Task: estimate the G0W0@r2SCAN result for SnTaS$_2$ (tin tantalum sulfide) (P6$_3$/mmc, no. 194).
Answer: narrowing of the bands at the Fermi level by G0W0 from r2SCAN 1 %, occupied bandwidth by G0W0 from r2SCAN 10.09 eV and quasiparticle weight Z at the Fermi level by G0W0 from r2SCAN 0.72